* NaLiZnO2 [C2/m], (100) surface, 10.5 Å film: hybrid DFT (HSE06) average nearest-neighbor distance 1.979 Å, separation of the film's two opposite outermost atomic planes 9.008 Å, shortest interatomic distance d$_{min}$ 1.895 Å
* orthorhombic Ca$_{2}$PtCuAl$_{4}$ [Amm2], using the Ba$_{2}$PtCuAl$_{4}$ cell parameters: DFT (PBEsol) average nearest-neighbor distance 2.755 Å, average distance from the Ca site to its first coordination shell 3.668 Å